{"formula": "NaTi₂Se₃", "sg": "P-3m1", "case": "double counting: fixed, kelvin: 600", "xc": "PBEsol+DMFT at 600 K with a fixed double counting", "percentage of magnetic-ion-derived states at the poorer edge of the DMFT gap E_g, reported as 0 if E_g is zero or set by a wide band [%]": 0.0}
{"formula": "NaMn₂AsS", "sg": "P4mm", "case": "double counting: following, kelvin: 600", "xc": "PBEsol+DMFT at 600 K", "percentage of magnetic-ion-derived states at the poorer edge of the DMFT gap E_g, reported as 0 if E_g is zero or set by a wide band [%]": 35}
{"formula": "Co₂Ni₃Be", "sg": "P4/mmm", "case": "j: 0.78, double counting: fixed, kelvin: 600", "xc": "PBEsol+DMFT at 600 K with J = 0.78 eV and a fixed double counting", "percentage of magnetic-ion-derived states at the poorer edge of the DMFT gap E_g, reported as 0 if E_g is zero or set by a wide band [%]": 0.0}
{"formula": "Co₃FeSe₈", "sg": "R-3", "case": "j: 0.4, double counting: fixed, kelvin: 600", "xc": "PBEsol+DMFT at 600 K with J = 0.4 eV and a fixed double counting", "percentage of magnetic-ion-derived states at the poorer edge of the DMFT gap E_g, reported as 0 if E_g is zero or set by a wide band [%]": 0.0}
{"formula": "LiMn₄CrO₆", "sg": "C2", "case": "double counting: following, kelvin: 600", "xc": "PBEsol+DMFT at 600 K", "percentage of magnetic-ion-derived states at the poorer edge of the DMFT gap E_g, reported as 0 if E_g is zero or set by a wide band [%]": 42, "DMFT lasting moment m averaged over the Mn sites [μB]": 4.8}
{"formula": "CoO", "sg": "P6₃/mmc", "case": "u: 7.2, double counting: following, kelvin: 600", "xc": "PBEsol+DMFT at 600 K with U = 7.2 eV", "percentage of magnetic-ion-derived states at the poorer edge of the DMFT gap E_g, reported as 0 if E_g is zero or set by a wide band [%]": 0.0}
{"formula": "tetragonal BaCoS₂", "case": "double counting: following, kelvin: 600", "xc": "PBEsol+DMFT at 600 K", "percentage of magnetic-ion-derived states at the poorer edge of the DMFT gap E_g, reported as 0 if E_g is zero or set by a wide band [%]": 49}
{"formula": "Co₃Ni₂Cu", "sg": "P-3m1", "case": "double counting: fixed, kelvin: 600", "xc": "PBEsol+DMFT at 600 K with a fixed double counting", "percentage of magnetic-ion-derived states at the poorer edge of the DMFT gap E_g, reported as 0 if E_g is zero or set by a wide band [%]": 0.0}
{"formula": "LaNiO3", "sg": "Pm-3m", "case": "j: 0.47, double counting: following, kelvin: 600", "xc": "PBEsol+DMFT at 600 K with J = 0.47 eV", "percentage of magnetic-ion-derived states at the poorer edge of the DMFT gap E_g, reported as 0 if E_g is zero or set by a wide band [%]": 0.0}
{"formula": "alpha-FeSO4", "sg": "Cmcm", "case": "double counting: following, kelvin: 600", "xc": "PBEsol+DMFT at 600 K", "percentage of magnetic-ion-derived states at the poorer edge of the DMFT gap E_g, reported as 0 if E_g is zero or set by a wide band [%]": 92}
{"formula": "SrCo₂H₆", "sg": "Fd-3m", "xc": "PBEsol+DMFT at 600 K with a fixed double counting", "percentage of magnetic-ion-derived states at the poorer edge of the DMFT gap E_g, reported as 0 if E_g is zero or set by a wide band [%]": 0.0}
{"formula": "Fe7ZnC", "sg": "I-4m2", "case": "double counting: fixed, kelvin: 600", "xc": "PBEsol+DMFT at 600 K with a fixed double counting", "percentage of magnetic-ion-derived states at the poorer edge of the DMFT gap E_g, reported as 0 if E_g is zero or set by a wide band [%]": 0.0}
{"formula": "LaCo₃", "sg": "R-3m", "case": "j: 0.78, double counting: fixed, kelvin: 600", "xc": "PBEsol+DMFT at 600 K with J = 0.78 eV and a fixed double counting", "percentage of magnetic-ion-derived states at the poorer edge of the DMFT gap E_g, reported as 0 if E_g is zero or set by a wide band [%]": 0.0}
{"formula": "YFeGe2", "sg": "Cmcm", "case": "double counting: fixed, kelvin: 600", "xc": "PBEsol+DMFT at 600 K with a fixed double counting", "percentage of magnetic-ion-derived states at the poorer edge of the DMFT gap E_g, reported as 0 if E_g is zero or set by a wide band [%]": 0.0}
{"formula": "ZrMn₆Sn₆", "sg": "P6/mmm", "case": "double counting: fixed, kelvin: 600", "xc": "PBEsol+DMFT at 600 K with a fixed double counting", "percentage of magnetic-ion-derived states at the poorer edge of the DMFT gap E_g, reported as 0 if E_g is zero or set by a wide band [%]": 0.0}
{"formula": "CoFeF₆", "sg": "P2/m", "case": "double counting: following, kelvin: 600", "xc": "PBEsol+DMFT at 600 K", "percentage of magnetic-ion-derived states at the poorer edge of the DMFT gap E_g, reported as 0 if E_g is zero or set by a wide band [%]": 81}